Crystal	Symmetry	Theory	Remark	Result
Ag8 S6 V1	#31	r2SCAN meta-GGA	-	energy above hull 14 meV/atom; cohesive energy 3.33 eV/atom; states at Fermi level 0.11 per eV per atom; unenhanced Sommerfeld coefficient 4.1 mJ/(mol K²); density 6.11 g/cm³
SnMoSSe3	Pm	PBEsol+DMFT	-	electronic heat capacity coefficient γ 4.110 mJ/(mol K²)
Ti-doped SiO2 glass (20 cation % Ti)	-	r2SCAN+rVV10	a learned potential made the glass; the cells have voids	vibrational entropy at 300 K 1.80 k_B per atom; zero-point energy 99.1 meV/atom
O1 P1 Y1 Zn1	#166	r2SCAN meta-GGA	-	volume at 300 K 16.61 Å³/atom; density at 300 K 5.03 g/cm³; static bulk modulus 108 GPa; bulk modulus at 0 K 106 GPa; bulk modulus at 300 K 103 GPa; heat capacity at constant pressure at 300 K 88.4 J/(mol K)
Al1 Cr1 F6	#148	r2SCAN+U	-	vibrational entropy (50 K) 4.8 J/(mol K); vibrational entropy (100 K) 28.0 J/(mol K); vibrational entropy (200 K) 88.0 J/(mol K); vibrational entropy (298 K) 142.4 J/(mol K); vibrational entropy (600 K) 262.4 J/(mol K); vibrational entropy (1000 K) 360.0 J/(mol K)
Ru2 Ti3 V1	#123	r2SCAN meta-GGA	-	energy above hull 0.0 meV/atom; cohesive energy 5.81 eV/atom; states at Fermi level 0.57 per eV per atom; unenhanced Sommerfeld coefficient 8.10 mJ/(mol K²); density 7.38 g/cm³
zirconium tantalum oxide glass (Zr0.64Ta0.36O2.18)	-	r2SCAN+rVV10	a learned potential made the glass	vibrational entropy at 300 K 2.32 k_B per atom; zero-point energy 69.8 meV/atom
LaRhSi2	P21/m	PBEsol+DMFT	-	electronic heat capacity coefficient γ 7.552 mJ/(mol K²)